B11 TiAg [#129], (101) facet, Ti-terminated, with Ag beneath / r²SCAN / work function 3.54 eV
Zr-Nb compound ZrNb₆ [#148], (43̄1̄1) facet / r²SCAN / work function 3.84 eV
AlB2-type hafnium diboride, (101̄1) facet, B-terminated, with Hf beneath / r²SCAN / work function 4.28 eV [observed: HfB2 (P6/mmm): work function = 3.54 eV (extrapolated to 0 K from linear high-temperature dependence)]
magnesium manganese silicide (MgMnSi) [#129], (100) facet, 9.5 Å slab / HSEsol (remark: doubtful) / work function 4.08 eV
ScAu3 [Pmmn], (001) surface, 14.9 Å film / GGA-PBEsol / work function 4.55 eV
monoclinic Ta₆S, (001) facet, TaS-terminated, with Ta beneath / r²SCAN / work function 4.08 eV
Ti₂Co₂Ir₂GaAl [#115], (100) facet, TiCoIrGa-terminated, with TiCoIrAl beneath / r²SCAN / work function 4.47 eV
tungsten germanide (W₅Ge₃) [#140], (110) facet / r²SCAN / work function 4.70 eV
zirconium tin nitride (Zr₅Sn₃N) [#193], (101̄0) facet / r²SCAN / work function 4.21 eV
Sc4Ru3Al [R-3m], (10-11) surface, ending in Al over Sc / r²SCAN / work function 3.67 eV
ordered CoGa₀.₂₅Al₀.₇₅ [#47], (001) facet, CoGa-terminated, with CoAl beneath / r²SCAN / work function 4.95 eV
Ca-La-Rh compound Ca₂LaRh [#63], (021) facet, Ca-terminated, with Ca and Rh beneath / r²SCAN / work function 2.67 eV
Zr-In compound Zr₃In [#221], (110) facet / r²SCAN / work function 3.92 eV
Pd5HgSe [P4/mmm], (100) surface, ending in Pd2Hg over Pd3Se / r²SCAN / work function 4.64 eV
strontium copper arsenide (SrCu₆As₄) [#139], (103) facet / r²SCAN / work function 3.46 eV
La2TiPd9 [P4/mmm], (113) surface / r²SCAN / work function 3.85 eV
Mg-Hf-Zn compound MgHfZn [#129], (100) facet, 9.6 Å slab / rev-vdW-DF2 / work function 3.74 eV
potassium barium copper telluride (KBaCu₂Te₄) [#107], (100) facet / r2SCAN+rVV10 / work function 4.15 eV
titanium gold hydride (Ti₃AuH₃) [#223], (110) facet, Au-terminated, with TiH beneath / r²SCAN / work function 4.55 eV
Ru-Al compound Ru₂Al₃ [#139], (101) facet, Ru-terminated, with Al beneath / r²SCAN / work function 3.90 eV
IrGe4 [P3121], (10-10) surface, ending in Ge over Ge / r²SCAN / work function 4.48 eV
lutetium nitride (Lu₆N₅) [#12], (101̄) facet / r²SCAN / work function 2.26 eV
Ca5Pd2In [I4/mcm], (110) surface, ending in half a plane of Ca4Pd2 over Pd / r²SCAN / work function 2.59 eV
strontium titanium oxide (Sr₄Ti₄O₁₁) [#38], (100) facet, terminated by half a plane of Sr₂O, with O beneath / r²SCAN / work function 1.96 eV
barium palladium phosphide (BaPd₃P₂) [#12], (100) facet / r²SCAN / work function 4.06 eV
titanium germanide (Ti₅Ge₄) [#62], (001) facet, terminated by 2 Ti, with 2 Ti and Ge beneath / r²SCAN / work function 3.40 eV
U2N3 [P-3m1], (0001) surface, 5.7 Å film / GGA-PBEsol / work function 3.94 eV
Rb2PdI6 [Fm-3m], (110) surface, ending in 2 I over Rb2PdI2 / r2SCAN+rVV10 / work function 5.80 eV
AuCu3-type YIn₃ [#221], (110) facet, terminated by half a plane of In, with YIn beneath / r²SCAN / work function 3.94 eV
yttrium nickel silicide (YNi₆Si₄) [#187], (101̄0) facet, terminated by 2 Ni, with Si beneath / r²SCAN / work function 4.47 eV
scandium zirconium nitride (ScZr₅N₆) [#12], (010) facet, 14.5 Å slab / r2SCAN+D3(BJ) / work function 2.55 eV
La-Ru-Sn compound La₃Ru₄Sn₁₃ [#223], (110) facet, Sn-terminated, with LaRu₂ beneath / r²SCAN / work function 3.97 eV